Simulation summary

Task: estimate the r²SCAN+U+rVV10 result for CrVO4-type ferric orthophosphate.
Answer: net magnetic moment 0.00 μB per formula unit

Q: What does HSE06 hybrid DFT give for hexagonal boron nitride [P-6m2, hexagonal]?
A: The total magnetic moment is 0.00 μB/formula unit.

Q: What does r2SCAN meta-GGA give for SrMn2P2 [I4/mmm]?
A: The total spin moment is 0.00 μB/formula unit.

Task: estimate the r2SCAN meta-GGA result for tetragonal LaBe2Ge2 [I4/mmm, tetragonal].
Answer: total spin moment 0.00 μB/formula unit